Simulation summary

According to r2SCAN, Zr3NiIr2ZnGa2 in Amm2 has an E_hull of 24 meV atom⁻¹, a cohesive energy (E_coh) of 5.59 eV atom⁻¹, a density of states at the Fermi energy of 0.53 per eV per atom, an unenhanced Sommerfeld coefficient γ of 11.16 mJ/(mol K²), a density of 10.26 g/cm³ and an E_form (SOC) of -0.792 eV atom⁻¹.

At the r2SCAN level, rhombohedral Na3Cr3VSe8 in #166 shows an E_hull of 25 meV atom⁻¹, a cohesive energy (E_coh) of 3.60 eV atom⁻¹, a density of states at the Fermi energy of 0.27 per eV per atom, an unenhanced Sommerfeld coefficient γ of 9.4 mJ/(mol K²) and a density of 4.62 g/cm³.

According to r2SCAN, monoclinic YMoN3 in #11 has a phonon contribution to the entropy (T = 50 K) of 5.0 J/(mol K), a phonon contribution to the entropy (T = 100 K) of 22.0 J/(mol K), a phonon contribution to the entropy (T = 200 K) of 59.5 J/(mol K), a phonon contribution to the entropy (T = 298 K) of 92.0 J/(mol K), a phonon contribution to the entropy (T = 600 K) of 165.0 J/(mol K) and a phonon contribution to the entropy (T = 1000 K) of 224.5 J/(mol K).

According to r2SCAN, B2 VRu has an E_hull of 17 meV atom⁻¹, a cohesive energy (E_coh) of 5.80 eV atom⁻¹, a density of states at the Fermi energy of 0.97 per eV per atom, an unenhanced Sommerfeld coefficient γ of 4.60 mJ/(mol K²) and a density of 9.38 g/cm³.

At the r2SCAN level, tetragonal Eu3Co2In15 in #127 shows an E_hull of 3 meV atom⁻¹, a cohesive energy (E_coh) of 2.90 eV atom⁻¹, a density of states at the Fermi energy of 0.43 per eV per atom, an unenhanced Sommerfeld coefficient γ of 20.4 mJ/(mol K²) and a density of 8.01 g/cm³.

According to r2SCAN, orthorhombic Sc4HfAs5 in #71 has an E_hull of 3 meV atom⁻¹, a cohesive energy (E_coh) of 5.20 eV atom⁻¹, a density of states at the Fermi energy of 0.20 per eV per atom, an unenhanced Sommerfeld coefficient γ of 4.6 mJ/(mol K²), a density of 6.01 g/cm³ and an E_form (SOC) of -1.521 eV atom⁻¹.

According to r2SCAN, tetragonal ZrPd9Te2 in #123 has an E_hull of 79 meV atom⁻¹, a cohesive energy (E_coh) of 4.33 eV atom⁻¹, a density of states at the Fermi energy of 0.56 per eV per atom, an unenhanced Sommerfeld coefficient γ of 15.8 mJ/(mol K²), a density of 10.84 g/cm³ and an E_form (SOC) of -0.395 eV atom⁻¹.

At the r2SCAN level, a-Fe73Si17Nb10 (remark: a learned potential made the glass) shows a phonon entropy Sph (T = 300 K) of 3.40 k_B per atom and a phonon zero-point energy of 39.6 meV atom⁻¹.